Calculated properties

Task: estimate the r²SCAN result for monoclinic Ag2CdSiSSe3 in Cm ((001) in-plane biaxial strain of +2%, no out-of-plane cell relaxation).
Answer: lowest optical-branch frequency at the BZ center (negative for an imaginary mode) 33.96 cm⁻¹

Task: estimate the PET-OMat-S (machine-learned potential) result for trigonal In4N2PAs in P3m1.
Answer: lowest optical-branch frequency at the BZ center (negative for an imaginary mode) 36.40 cm⁻¹

Q: What does PBEsol give for trigonal HgCdSTe in P3m1?
A: The lowest optical-branch frequency at the BZ center (negative for an imaginary mode) is 24.11 cm⁻¹.

Task: estimate the PBEsol result for tetragonal cadmium sulfide CdS in I4/m.
Answer: lowest optical-branch frequency at the BZ center (negative for an imaginary mode) 34.11 cm⁻¹

Task: estimate the HSE06 result for tetragonal Ni-Au-Cd compound Ni2AuCd in P4/mmm.
Answer: lowest optical-branch frequency at the BZ center (negative for an imaginary mode) 74.46 cm⁻¹

Q: What does r²SCAN give for Pb4CdS3Se2 in I4mm (+2.25% biaxial strain in the (110) plane)?
A: The lowest optical-branch frequency at the BZ center (negative for an imaginary mode) is -66.78 cm⁻¹.

Task: estimate the MACE-MPA-0+D3(BJ) (machine-learned potential) result for rhombohedral magnesium cadmium telluride Mg2Cd5Te7 in R3m.
Answer: lowest optical-branch frequency at the BZ center (negative for an imaginary mode) 14.62 cm⁻¹

Task: estimate the HSE06 result for trigonal La3O2S in P-3m1.
Answer: lowest optical-branch frequency at the BZ center (negative for an imaginary mode) 93.05 cm⁻¹

Task: estimate the HISS result for BaCdAu2Zn in F222.
Answer: lowest optical-branch frequency at the BZ center (negative for an imaginary mode) 49.88 cm⁻¹

Task: estimate the PBEsol result for tetragonal Pt-Rh-Al compound Pt2RhAl in P4/mmm.
Answer: lowest optical-branch frequency at the BZ center (negative for an imaginary mode) 98.70 cm⁻¹

Task: estimate the PBEsol result for PbSi4C2Ge3 in Imm2.
Answer: lowest optical-branch frequency at the BZ center (negative for an imaginary mode) 51.04 cm⁻¹

Task: estimate the PBEsol result for tetragonal Cu2PS4 in I-42m (+2.4% (001) biaxial strain).
Answer: lowest optical-branch frequency at the BZ center (negative for an imaginary mode) 92.67 cm⁻¹

Q: What does PBEsol give for trigonal Pb3SeTe2 in P-3m1?
A: The lowest optical-branch frequency at the BZ center (negative for an imaginary mode) is 45.16 cm⁻¹.

Task: estimate the HSE06 result for B19 TiPt.
Answer: lowest optical-branch frequency at the BZ center (negative for an imaginary mode) 74.90 cm⁻¹

Task: estimate the PBEsol result for orthorhombic niobium germanide Nb5Ge in Cmmm.
Answer: lowest optical-branch frequency at the BZ center (negative for an imaginary mode) 84.86 cm⁻¹, dimensionless electron–phonon coupling λel-ph 0.656 and electron mean free path λ (300 K) 3.009 nm

Task: estimate the PET-OMat-S (machine-learned potential) result for orthorhombic vanadium gallium carbide V6Ga2C in Immm.
Answer: lowest optical-branch frequency at the BZ center (negative for an imaginary mode) 84.97 cm⁻¹

Task: estimate the PET-OMat-S (machine-learned potential) result for hexagonal Y-Zn-Ga compound YZnGa in P6_3mc (4 GPa).
Answer: lowest optical-branch frequency at the BZ center (negative for an imaginary mode) 120.5 cm⁻¹

Task: estimate the SevenNet-0 (machine-learned potential) result for hexagonal lithium niobium vanadium selenide Li2NbVSe4 in P-6m2.
Answer: lowest optical-branch frequency at the BZ center (negative for an imaginary mode) 34.18 cm⁻¹

Q: What does PBEsol+D3(BJ) give for LaFBr2 in P63/mmc (+1.5% uniaxial strain along [11-20]) (remark: doubtful: it relaxed to a cell whose proportions differ from the given one's by over 8%)?
A: The lowest optical-branch frequency at the BZ center (negative for an imaginary mode) is 27.80 cm⁻¹.

Q: What does PBEsol give for monoclinic lithium aluminum gallium iodide Li2AlGaI8 in C2?
A: The lowest optical-branch frequency at the BZ center (negative for an imaginary mode) is 21.56 cm⁻¹, the average high-frequency dielectric constant is 3.798 and the polarization-averaged long-wavelength refractive index is 1.949.

Task: estimate the SevenNet-l3i5 (machine-learned potential) result for rhombohedral calcium zinc selenide CaZnSe2 in R-3m.
Answer: lowest optical-branch frequency at the BZ center (negative for an imaginary mode) 31.34 cm⁻¹

Task: estimate the PBEsol result for orthorhombic Zr3Sb2O3 in Cmcm.
Answer: lowest optical-branch frequency at the BZ center (negative for an imaginary mode) -194.3 cm⁻¹

Task: estimate the PET-OMAD-S (machine-learned potential) result for hexagonal Y-Ru-Al compound YRuAl in P-62m.
Answer: lowest optical-branch frequency at the BZ center (negative for an imaginary mode) 110.2 cm⁻¹

Task: estimate the PBEsol result for tetragonal Nb-Co compound Nb4Co in I4/m (in the Nb4Rh lattice).
Answer: lowest optical-branch frequency at the BZ center (negative for an imaginary mode) 118.1 cm⁻¹

Task: estimate the SevenNet-l3i5 (machine-learned potential) result for Ba4PBiO in I4mm.
Answer: lowest optical-branch frequency at the BZ center (negative for an imaginary mode) -29.07 cm⁻¹

Task: estimate the PBEsol result for rhombohedral TlPbTeI in R3m.
Answer: lowest optical-branch frequency at the BZ center (negative for an imaginary mode) 43.95 cm⁻¹

Q: What does PBEsol give for Cd2HgSeTe2 in Imm2?
A: The lowest optical-branch frequency at the BZ center (negative for an imaginary mode) is 22.59 cm⁻¹.

Task: estimate the SevenNet-0 (machine-learned potential) result for In3Sc2Os in P4/mmm.
Answer: lowest optical-branch frequency at the BZ center (negative for an imaginary mode) 25.06 cm⁻¹

Task: estimate the PBEsol result for tetragonal La-Cu-Al-Ga compound LaCuAl2Ga in I4mm (+1.5% (001) biaxial strain).
Answer: lowest optical-branch frequency at the BZ center (negative for an imaginary mode) 102.4 cm⁻¹

Task: estimate the LDA result for rhombohedral calcium bismuth bromide Ca2BiBr in R-3m (uniaxial strain ε = +2% along [0001]).
Answer: lowest optical-branch frequency at the BZ center (negative for an imaginary mode) 48.05 cm⁻¹

Task: estimate the SevenNet-0 (machine-learned potential) result for hexagonal U-Cu-Ga compound UCuGa in P6_3/mmc.
Answer: lowest optical-branch frequency at the BZ center (negative for an imaginary mode) 43.27 cm⁻¹

Task: estimate the HSE06 result for tetragonal Sc-Rh-Ni compound Sc2RhNi in P4/mmm (in the Sc2RhPd lattice).
Answer: lowest optical-branch frequency at the BZ center (negative for an imaginary mode) 114.7 cm⁻¹